{"compound": "PtCuAu", "space_group": "I4mm", "method": "r2SCAN meta-GGA", "DOS at the Fermi level [per eV per atom]": 0.38}
{"compound": "Ba2Fe2Si2C", "space_group": "C2/m", "method": "r2SCAN meta-GGA", "magnetization M [μ_B/atom]": 0.0}
{"compound": "AgSnCl6", "space_group": "C2/m", "method": "HSE06 hybrid DFT", "theoretical Eg^dir [eV]": 1.68, "theoretical energy gap including spin-orbit interaction [eV]": 1.60}
{"compound": "Ag6Al5", "space_group": "P1", "method": "r2SCAN meta-GGA", "formation energy [eV/atom]": 0.0}
{"compound": "BaSrBiBr", "space_group": "R-3m", "method": "optB88-vdW", "formation energy [eV/atom]": -1.6}
{"compound": "Pd3P2Se6S2", "space_group": "P-3m1", "method": "r²SCAN+rVV10 and r²SCAN", "wavenumber of the most intense infrared band [cm-1]": 696, "IR intensity of the most intense mode [km/mol]": 2208, "total intensity of the IR-active modes [km/mol]": 2617, "frequency of the highest polar LO mode [cm-1]": 729}
{"compound": "SbIn3S4Te2", "space_group": "Cm", "system": "+1.6% uniaxial strain along [001], other dimensions held", "method": "HSE06 hybrid DFT", "theoretical E_gap [eV]": 2.3}
{"compound": "CaSc2Ga9", "space_group": "P4/mmm", "method": "r2SCAN meta-GGA", "formation energy [eV/atom]": -0.4}
{"compound": "C7H5Cl2O2Re", "space_group": "P21/m", "method": "HSE06 hybrid DFT", "theoretical E_gap [eV]": 2.9}
{"compound": "V2O3F", "space_group": "C2", "method": "r²SCAN+U", "nearest-neighbour bond length d(V–O) [Å]": 1.74, "nearest-neighbour bond length d(V–F) [Å]": 2.01}
{"compound": "GaAl3O6", "space_group": "P-1", "system": "aluminum antisite on the gallium site, in the growth that favours it most", "method": "r²SCAN with HSE06 band edges", "E_form (EF at midgap) [eV]": -0.02}
{"compound": "Ca5CrN5", "space_group": "C2/m", "method": "r2SCAN meta-GGA", "Vzz(Cr) [×10²¹ V/m²]": 0.62, "(Vxx − Vyy)/Vzz at the Cr site": 0.97, "unsigned quadrupole coupling constant (QCC) of Cr [MHz]": 2.25, "highest NQR transition frequency for Cr [MHz]": 1.29}
{"compound": "aluminum (Al)", "experimental value": "shear modulus = 26 GPa (typical value), Young's modulus = 70.3 GPa (99% purity), Poisson's ratio = 0.33 (>99.5% pure), density = 2.7 g/cm³ (fcc), bulk modulus = 75.5 GPa (293 K, 99.99% purity)", "method": "r2SCAN meta-GGA", "shear modulus μ [GPa]": 43.4, "elastic modulus (E) [GPa]": 113, "Poisson coefficient": 0.30, "mass per unit volume [g/cm^3]": 2.82, "bulk modulus under hydrostatic loading [GPa]": 93.5, "universal elastic anisotropy index": 0.06}
{"compound": "Sr9Cu2Zn4O14", "space_group": "C2/m", "system": "N on O's site, site 4i at 0.08 0 0.59", "method": "r²SCAN with HSE06 band edges", "no-phonon line energy for hole trapping by the defect in charge state -1 [eV]": 2.06, "lattice reorganization energy λ (h⁺ capture, initial q = -1) [eV]": 0.72, "avg. phonon energy (h⁺ capture at q = -1) [meV]": 45, "HR factor S, lower limit (h⁺ capture, charge state -1)": 16.0, "classical hole capture barrier (q = -1) [eV]": 0.62, "luminescence band maximum for radiative capture of a hole by the defect with charge -1 [eV]": 1.34}
{"compound": "CuMg3Sn2S8", "space_group": "Imm2", "method": "r2SCAN meta-GGA", "magnetization M [μ_B/atom]": 0.1}
{"compound": "InGa3As3N", "space_group": "Pm", "system": "+3.6% uniaxial strain along [001]", "method": "N12", "remark": "without LO-TO splitting", "maximum zone-center phonon frequency (no LO-TO splitting) [cm-1]": 546}
{"compound": "calcium diselenite (CaSe2O5)", "space_group": "C2/c", "method": "r2SCAN meta-GGA", "E_hull [meV atom⁻¹]": 14, "cohesion energy [eV/atom]": 4.22, "mass per unit volume [g/cm^3]": 3.62}
{"compound": "CaSnIrO6", "space_group": "P-31c", "method": "HSE06 hybrid DFT", "theoretical Eg^dir [eV]": 1.84}
{"compound": "scandium bromide (ScBr3)", "system": "oxygen-on-bromine substitution in a sheet, 1 in 24", "method": "HSE06 hybrid DFT", "theoretical maximum gap around the Fermi energy [eV]": 4.305, "theoretical highest occupied to lowest unoccupied eigenvalue gap [eV]": 0.000}
{"compound": "Rb3WH7", "space_group": "Fmm2", "method": "r2SCAN meta-GGA", "Vzz(W) [×10²¹ V/m²]": 19.1, "(Vxx − Vyy)/Vzz at the W site": 0.09}
{"compound": "TlCeF5", "space_group": "Immm", "method": "r2SCAN meta-GGA", "4f orbital population per Ce atom (occupied states)": 0.8, "VBM-referenced center of mass of the occupied Ce 4f partial DOS [eV]": -2.31, "2p orbital population per F atom (occupied states)": 5.4, "VBM-referenced center of mass of the occupied F 2p partial DOS [eV]": -2.64}
{"compound": "FeRuP4", "space_group": "P2/m", "system": "at 600 K", "method": "r2SCAN meta-GGA", "phonon frequency below which 50% of the heat is carried for a grain size of 100 nm [cm-1]": 181, "phonon frequency below which 90% of the heat is carried for a grain size of 100 nm [cm-1]": 315}
{"compound": "Sr2PbV2O8", "space_group": "R3m", "method": "r2SCAN meta-GGA", "Vzz(Pb) [×10²¹ V/m²]": -20.4, "(Vxx − Vyy)/Vzz at the Pb site": 0.00}
{"compound": "Cs2SbF5", "space_group": "Cmcm", "method": "r2SCAN meta-GGA", "mass per unit volume [g/cm^3]": 4.698, "average nearest-neighbor distance [Å]": 2.295, "lattice parameter a [Å]": 6.643, "b-axis lattice constant [Å]": 14.33, "c lattice constant [Å]": 7.164, "mean separation ⟨d⟩ between cesium and its 5 closest neighbors [Å]": 3.051}